First-principles data

Compound; Symmetry; System; Method; Remark; Harmonic mean of the directional hole effective masses [mₑ]
Cu2HgSiS2TeSe; P1, #1; -1.5% (001) biaxial strain; GGA-PBEsol; doubtful: the gap is so narrow that the bands may be inverted; 0.169